{"compound": "1T-CrTe2", "method": "r²SCAN+D4", "magnetic moment per formula unit [μB]": 2.56}
{"compound": "LiCa6Al", "space_group": "I4/mmm", "method": "r2SCAN meta-GGA", "magnetic moment [μB per formula unit]": 0.00}
{"compound": "ScVP2O8", "space_group": "C2/m", "method": "revPBE0", "remark": "other calculations of this phase find no net moment", "total spin moment [μB/formula unit]": 2.00}
{"compound": "Ca1 Sb4 Te7", "space_group": "P-3m1", "method": "vdW-DF3-opt2", "magnetic moment [μB/formula unit]": 0.00}
{"compound": "As2 Ca4 S1", "space_group": "I4/mmm", "method": "HSE06 hybrid DFT", "magnetic moment [μB per formula unit]": 0.00}
{"compound": "Cd2 Hg1 Mg1 S4", "space_group": "I-42m", "method": "HSEsol", "magnetic moment [μB/formula unit]": 0.00}
{"compound": "Au2 Ga6 Gd2 Si3", "space_group": "I4mm", "method": "PBE+U", "total magnetization [μB per formula unit]": 0.00}
{"compound": "Al2 O15 Re2 V2", "space_group": "R-3m", "method": "r2SCAN meta-GGA", "total magnetic moment per formula unit [μB]": 0.00}
{"compound": "Re1 S2 Te2 Ti1", "space_group": "P-6m2", "method": "DFT-LDA", "magnetic moment [μB per formula unit]": 0.34}
{"compound": "FeAg2Cu", "space_group": "P4/mmm", "method": "r²SCAN+rVV10", "remark": "another spin order may be lower", "magnetic moment [μB per formula unit]": 3.05}
{"compound": "Fe1 Sb2 Y6", "space_group": "P-62m", "method": "DFT (PBEsol)", "total magnetic moment per formula unit [μB]": 0.27}
{"compound": "Cd4 Mn1 Se1 Te4", "space_group": "R3m", "method": "HSE12s", "remark": "not the ground state", "total magnetic moment [μB/formula unit]": 5.0}
{"compound": "Al1 Ca3 Li4 N6 P1", "space_group": "P2/m", "method": "r2SCAN meta-GGA", "magnetic moment per formula unit [μB]": 0.00}
{"compound": "As1 Cd4 I2 P1", "space_group": "I-42m", "method": "r²SCAN+rVV10", "magnetic moment per formula unit [μB]": 0.00}
{"compound": "O4 Ta1 Ti1", "space_group": "Pmmm", "method": "SCAN", "remark": "another spin order may be lower", "magnetic moment [μB/formula unit]": 0.62}
{"compound": "Al1 Mg3 Ni2", "space_group": "Fd-3m", "method": "r2SCAN meta-GGA", "total magnetization [μB per formula unit]": 0.00}
{"compound": "Mn1 Se1 Te1", "space_group": "P3m1", "method": "MS2", "net moment [μB/formula unit]": 3.05}
{"compound": "Pr3Co3Ga", "space_group": "Cmcm", "method": "r2SCAN meta-GGA", "remark": "4f moments left out", "net magnetic moment [μB per formula unit]": 0.00}
{"compound": "Ga1 La1 Mg2 O5", "space_group": "Pmc21", "method": "r2SCAN meta-GGA", "net moment [μB/formula unit]": 0.00}
{"compound": "Si2 Sn1 Y5", "space_group": "I4/mcm", "method": "r2SCAN meta-GGA", "total magnetic moment per formula unit [μ_B]": 0.00}
{"compound": "F1 O2 V1", "space_group": "Cc", "method": "r²SCAN+U", "magnetic moment [μB/formula unit]": 0.00}
{"compound": "Se3 Si2 Te1", "space_group": "P42nm", "method": "r²SCAN+rVV10", "total magnetization [μB per formula unit]": 0.00}
{"compound": "Cr2 Fe1 O6 Ti1", "space_group": "R3", "method": "r2SCAN meta-GGA", "magnetic moment per formula unit [μB]": 4.0}
{"compound": "As2 Ni1 Sr1 V1", "space_group": "I-4m2", "method": "rMS-RPBEl", "remark": "other calculations of this phase find no net moment", "magnetic moment [μB/formula unit]": 1.17}